## ordered LiMgAl0.5Ga0.5O3 in C2, monoclinic
HSE06 hybrid DFT results
average distance from the Al site to its 6 nearest neighbors: 1.945 angstrom